film of Pt(111) on BaWO₄(001); r²SCAN+rVV10 (remark: this method failed a lab check: a work of adhesion's change between two substrates); interfacial cleavage energy 0.73 J/m^2; effective work of adhesion min(W_sep, 2γ_metal) 0.73 J/m^2; equilibrium wetting angle θ_eq 131 degrees